Simulation summary

Calculations on Al₄CoZnO₈ (F4̄3m) with r2SCAN+U yield a convex hull distance ΔE_hull of 1 meV/atom and a density ρ of 4.51 g/cc.

With DFT-r2SCAN, we obtain for Al₅CrHf (P4/mmm) a plasma frequency ω_p of 5.14 eV, a root-mean-square Fermi velocity of 6.91 ×10⁵ m/s, an electrical resistivity times electron MFP of 13.5 ×10⁻¹⁶ Ω m², a minimum plasma frequency of 4.99 eV, a maximum Drude plasma frequency of 5.44 eV and a resistivity scaling figure of merit ρλ for the best axis of 12.1 ×10⁻¹⁶ Ω m².

Calculations on Ta₂La₂CaN₆ (I4/mmm) with r2SCAN+SOC (remark: The undoped crystal's own electrons and holes change the coefficient by 10 μV/K or more up to 10¹⁸ per cm³ at 300 K, up to 10¹⁹ at 600 K and up to 10²⁰ at 900 K, and the second set's often at heavier doping and lower temperature too. Those values, of which some even have their sign reversed, hang on the gap, and on giving electrons and holes the same relaxation time. r2SCAN usually makes a gap too narrow. HSE06 gives these bands a gap of 0.78 eV) yield an undoped a-axis Seebeck coefficient at 300 K of -309 μV K⁻¹, an undoped a-axis Seebeck coefficient at 600 K of -189 μV K⁻¹, an undoped a-axis Seebeck coefficient at 900 K of -143 μV K⁻¹, a Seebeck coefficient S_c of the undoped material at 300 K of -501 μV K⁻¹, a Seebeck coefficient S_c of the undoped material at 600 K of -516 μV K⁻¹ and a Seebeck coefficient S_c of the undoped material at 900 K of -558 μV K⁻¹.

With DFT-r2SCAN, we obtain for Sc4NiPd (F-43m) a perceptual lightness L* of 81, a colour parameter a* of -6, a b* of 1 and a metric chroma C*_ab of 7.

Calculations on Al₃LaBr₁₂ (P3₁21) with r2SCAN+rVV10 yield a shear modulus μ of 4.7 GPa, a Young's modulus E of 12.1 GPa, a lateral contraction ratio ν of 0.29, a density ρ of 3.46 g/cc, a K of 9.4 GPa and a universal elastic anisotropy (A_U) of 0.32.

With evGW0@PBEsol, we obtain for IrCuK₂H₆ (P3̄m1) (biaxially strained by +1% in the (0001) plane, cell otherwise fixed) a calculated direct gap E_g,dir of 3.734 eV.

Calculations on C5H11KO8S (P21) with r2SCAN+rVV10 and r2SCAN yield a C44 of 6.2 GPa, a C55 of 11.5 GPa, a C66 of 11.6 GPa, a C15 of -0.7 GPa, a C25 of -4.0 GPa and a C35 of -3.1 GPa.

Calculations on ordered Ta₀.₅Nb₀.₅Au₄Ag (P4/mmm) ((2+2) SL) with DFT-r2SCAN yield an E_form of -0.1 eV/atom.

With DFT-r2SCAN, we obtain for the (210) surface of V2WMo (Fm-3m) a work function Φ of 4.1 eV.

With DFT-r2SCAN, we obtain for La3Si (Cmcm) a density of states at the Fermi level of 0.65 per eV per atom.

With DFT-r2SCAN, we obtain for FeMn₃Si₄ (011̄2) (R3) (outermost layer half a layer of Si, subsurface MnSi and Mn and, on the other side, outermost layer half a layer of Si, subsurface Si, MnSi and Fe) an averaged surface energy E_surf of 1.94 J/m2 and an average tensile surface stress (τ_11 + τ_22)/2 of 0.9 N/m.

With r2SCAN with HSE06 band edges, we obtain for the point defect Va_S in CdMg₅S₆ (C2/m) (Wyckoff position 8j (0.24, 0.17, 0.25)) (remark: further charges may be stable) an E(+2/0) - E_VBM of 1.80 eV and an E_CBM - E(+2/0) of 1.27 eV.

With r2SCAN+rVV10, we obtain for the (11-20) surface of Ta2Cr3Si (P63/mmc) (no spin) a work function Φ of 4.0 eV.

With r2SCAN+rVV10, we obtain for CuRh₂Pd₂ (Cmcm) (same cell size and shape as Ni₂Pd₂Cu) a D(E) averaged from about 0.2 eV below to about 0.2 eV above E_F of 1.339 states/eV per atom.

With r2SCAN+U, with HSE06's ε∞, we obtain for V₃CaO₈ (C2/m) a total (electronic + ionic) dielectric constant of 19.

With DFT-r2SCAN, we obtain for Ti3Sb (Pm-3n) a minimum optical phonon frequency ω_min at the Γ point (imaginary modes negative) of 98.83 cm-1.